DFT results

Cr2Sn3Ge [Amm2] | PET-OMat-S (machine-learned potential) | energy of formation: 0.33 eV/atom
CsAlP2Se7 [C2] | r2SCAN+rVV10 | mean Bader charge (Cs): 0.83 e | mean Bader charge (Al): 2.23 e | mean Bader charge (P): 0.53 e | mean Bader charge (Se): -0.59 e
LaInN2 [I-42d] | r²SCAN | net moment: 0.00 μB/atom
Y4GeTe4 [C2/m], zirconium-for-yttrium substitution, site 4i at 0.41 0 0.09, in the growth that favours it most | r2SCAN+rVV10 with HSE06 band edges | formation energy with Fermi level at valence band top (charge +1): 0.55 eV | formation energy with Fermi level at valence band top (charge 0): 0.72 eV
Sc4Mg3Ga [P4/mmm] | r²SCAN | magnetisation: 0.053 T | spin polarisation at Fermi level: 11 %
Ba2ScAlS5 [Cmc21] | r2SCAN+rVV10 | elastic constant (C11): 108 GPa | elastic constant (C12): 30.2 GPa | elastic constant (C13): 35.1 GPa | elastic constant (C22): 65.9 GPa | elastic constant (C23): 40.1 GPa | elastic constant (C33): 69.3 GPa
kyanite (Al2SiO5) | r²SCAN | shear modulus: 134 GPa | Young's modulus: 327 GPa; vs measured: shear modulus = 96.6 GPa (kyanite, 298 K); Al2SiO5 (sillimanite, Pnma): Young's modulus = 236 GPa (single crystal, isotropic average)
FeZn2Al6 [P-62m] | PBEsol+DMFT | computed band gap: 0.00 eV
CoRuPt2Ni6Al6 [Imm2] | SOGGA | energy of formation: -0.53 eV/atom
K2MnF5·H2O [P21/m] | r2SCAN+U | mean electron mass: 10.00 m_e
FeCuZn2 [R-3m] | r²SCAN | electrons per atom (filled shells, Fe 3d): 6.8 | band centre from the Fermi level (filled shells, Fe 3d): -2.53 eV | electrons per atom (filled shells, Cu 3d): 9.8 | band centre from the Fermi level (filled shells, Cu 3d): -3.28 eV | electrons per atom (filled shells, Zn 3d): 10 | band centre from the Fermi level (filled shells, Zn 3d): -7.79 eV
Zr6NiP2 [P-62m] | r²SCAN | states at the Fermi level: 0.73 per eV per atom